formula, symmetry, system, theory, result
rhombohedral Cd3GeI8, R-3m, "+1% biaxial strain in the (0001) plane, other dimensions held", r2SCAN+rVV10, wavenumber of the lowest-lying optical phonon at the Brillouin zone centre (negative if imaginary) 37.28 cm⁻¹
orthorhombic Ru2BaGe2, Fddd, -, DFT-r2SCAN, average imaginary part of the interband relative permittivity (800–2500 nm) 24